{"compound": "intermetallic Pd9Cu2Bi", "space_group": "P4/mmm, no. 123", "method": "r²SCAN", "Pd 4d partial density of states at the Fermi level per eV per Pd atom": 0.94, "Cu 3d partial density of states at the Fermi level per eV per Cu atom": 0.18, "Bi 6s partial density of states at the Fermi level per eV per Bi atom": 0.048, "Bi 6p partial density of states at the Fermi level per eV per Bi atom": 0.36}
{"compound": "Ba2NiCuZn6", "space_group": "Fm-3m", "method": "r²SCAN", "Ba 5d partial density of states at the Fermi level per eV per Ba atom": 1.68, "Ni 3d partial density of states at the Fermi level per eV per Ni atom": 0.53, "Cu 3d partial density of states at the Fermi level per eV per Cu atom": 0.088, "Zn 3d partial density of states at the Fermi level per eV per Zn atom": 0.009}